First-principles data

Within rev-vdW-DF2, KI3 in C2/m is found to have a conventional cell volume (Z = 2) of 347.0 Å³.
Hf2ThO6 in P321 was studied in r²SCAN+rVV10, where its conventional cell volume equals 107.5 Å³ and its number of formula units Z equals 1.
RuW in Cmmm was studied in PBEsol, where its conventional cell volume equals 116.7 Å³ and its number of atoms in the cell equals 8.
NpCrCl6 in C2/m was studied in r²SCAN+U+rVV10, where its conventional cell volume (Z = 2) equals 409.9 Å³.